Calculated properties

Calculations on Ge$_{5}$Si (P3m1, No. 156) (+0.75% biaxial strain in the (11-20) plane) with r2SCAN+rVV10 yield an energy relative to the unstrained cell of 1.397 meV/atom and a mean in-plane stress, positive in tension of 1.362 GPa. With PET-OMAD-S (machine-learned potential), we obtain for ScY$_{3}$O$_{6}$ (R3, No. 146) (-0.5% biaxial strain in the (10-10) plane) an energy relative to the unstrained cell of 0.427 meV/atom and a mean in-plane stress, positive in tension of -1.053 GPa. With PBEsol, we obtain for chalcopyrite AgInSe2 (I-42d) (+1% biaxial strain in the (001) plane) an energy relative to the unstrained cell of 0.699 meV/atom and a mean in-plane stress, positive in tension of 0.409 GPa. With MACE-MPA-0 (machine-learned potential), we obtain for NiCu (I41/amd) (+1.5% biaxial strain in the (001) plane) an energy relative to the unstrained cell of 2.195 meV/atom and a mean in-plane stress, positive in tension of 1.989 GPa.